First-principles data

MgPd$_4$P$_2$ (magnesium palladium phosphide) in Cmmm / r²SCAN / rigidity modulus 31.7 GPa / E-modulus 88.6 GPa / Poisson ratio (ν) 0.40 / theoretical density 7.85 g/cm^3 / bulk modulus under hydrostatic loading 141 GPa / universal elastic anisotropy index 2.5
LiBeN (lithium beryllium nitride) in P2$_1$/c, C at the N position / r2SCAN with HSE06 band edges / ZPL (h⁺ capture at q = -1) 2.07 eV / E$_{rel}$ (h⁺ capture at q = -1) 0.66 eV / mean phonon energy E$_{ph}$ for capture of a hole by the -1 charge state 91 meV / lower bound on the Huang–Rhys factor S for hole capture in charge state -1 7.3 / classical hole capture barrier (q = -1) 0.75 eV / peak emission energy E$_{em}$ for hole capture at charge -1 (if radiative) 1.41 eV
ZnMoN$_2$ (zinc molybdenum nitride) in P6$_3$/mmc, hole carriers / HSE06 with spin–orbit coupling / S (900 K, doping 1e+18 cm⁻³) 456 μV/K / S (900 K, doping 1e+19 cm⁻³) 393 μV/K / S (900 K, doping 1e+20 cm⁻³) 207 μV/K / S (900 K, doping 1e+21 cm⁻³) 64 μV/K
NdSBr in P2$_1$/c, at 600 K / r2SCAN+rVV10 / frequency ω at which the normalized cumulative κ$_L$ of 100 nm grains reaches 50% 58 cm⁻¹ / frequency ω at which the normalized cumulative κ$_L$ of 100 nm grains reaches 90% 252 cm⁻¹
monoclinic MoO$_2$ (10$\bar{1}$)/HfO$_2$ (011) (Pbca) interface / r2SCAN+rVV10 / shortest film–substrate distance 1.87 Å / interface dipole potential 1.60 eV
Sc$_6$Rh$_2$Ga intermetallic in Immm / r²SCAN / average QTAIM charge of Sc 1.21 e / average QTAIM charge of Rh -2.48 e / average QTAIM charge of Ga -2.31 e
Ba$_6$Pd$_2$I$_3$Br in C2/m / r2SCAN+rVV10 / atomisation energy per atom 3.66 eV atom⁻¹ / theoretical density 5.16 g/cm^3 / ΔE$_f$ with SOC -1.316 eV atom⁻¹
CePuI4 in Imma / r2SCAN+U / minimum Ce–I interatomic distance 3.24 Å / minimum Pu–I interatomic distance 3.24 Å
LaNi$_2$Ga$_2$ intermetallic in I4/mmm / r²SCAN (remark: elastically unstable) / theoretical density 7.58 g/cm^3
Al$_2$B$_4$N$_5$Sb in R3 / B3PW91 / calculated minimum direct band gap 4.054 eV
KGeNO(100) in Pca2$_1$, 8.6 Å film / HISS+SOC / valence band maximum below the vacuum level 5.93 eV
Mg$_4$W$_{13}$Ru$_{12}$ intermetallic in I$\bar{4}$3m, (211) facet / r²SCAN / γ$_{surf}$ 2.73 J/m^2
Lu$_5$Ir$_4$Ge$_{10}$ (lutetium iridium germanide) in P4/mbm / r²SCAN / Lu 5d orbital occupancy per atom 2.2 / occupied Lu 5d band centre relative to E$_F$ -3.36 eV / Lu 4f orbital occupancy per atom 14 / occupied Lu 4f band centre relative to E$_F$ -5.25 eV / Ir 5d orbital occupancy per atom 8.1 / occupied Ir 5d band centre relative to E$_F$ -3.45 eV
Pd$_5$Cu$_2$Al intermetallic in Pbam / r²SCAN / minimum Pd–Al interatomic distance 2.49 Å / minimum Pd–Cu interatomic distance 2.59 Å
Pd$_4$Cu$_3$Sn$_2$ intermetallic in C2/m / vdW-DF-cx / density of states N(E) averaged over approximately E$_F$ ± 0.2 eV 0.280 states/eV per atom
ReF$_7$ (rhenium heptafluoride) in P$\bar{1}$ / r2SCAN+rVV10 shifted to the HSE06 gap / direct absorption onset at α = 1 μm⁻¹ 4.52 eV / calculated absorption edge offset above E$_g$ 0.17 eV / direct absorption onset at α = 10 μm⁻¹ 5.46 eV / direct optical absorption coefficient α at λ = 589 nm 0.00 per μm / ideal solar cell efficiency η (thickness L = 0.5 μm, direct absorption) 0.0 %
VTaP$_2$ (vanadium tantalum phosphide) in Pmc2$_1$ / PET-MAD-S 1.6 (machine-learned potential) / lowest zone-centre optic mode frequency (negative when imaginary) 130.2 cm⁻¹
CdSnF$_6$ (cadmium tin fluoride) in R$\bar{3}$, Cd vacancy, in the growth that favours it most / r2SCAN with HSE06 band edges (remark: further charges may be stable) / E$_{form}$ at the VBM (q = -1) 5.06 eV / E$_{form}$ at the VBM (q = -2) 8.63 eV
RbAg2PSe4 in I222 / r2SCAN+rVV10 / electron effective mass m* 0.68 m₀
BaAs2 in Pc, (001) surface, ending in As over As and BaAs, from the bulk band edges / HSE06 / CBM depth below vacuum 3.12 eV
Sn$_3$S$_3$Se$_2$Te in P1, I at the Te position, 1 in 4 / rVV10 / density of states N(E) averaged over approximately E$_F$ ± 0.4 eV 0.218 states/eV per atom
Pb$_5$ZrTi$_4$O$_{15}$ (PZT 20/80) in Cmm2, (010) facet, terminated by a half-occupied layer of O over PbTiO, 2 O, PbTiO, 2 O and PbZrO, from the bulk band edges / r²SCAN / valence band maximum below the vacuum level 6.11 eV
U(BH$_4$)$_3$ in Fm$\bar{3}$c / r²SCAN / average QTAIM charge of U 2.08 e / average QTAIM charge of B 1.80 e / average QTAIM charge of H -0.62 e
Al$_3$B$_3$Sb$_4$As$_2$ in P3m1 / AM05 / density of states N(E) averaged over approximately E$_F$ ± 0.4 eV 0.141 states/eV per atom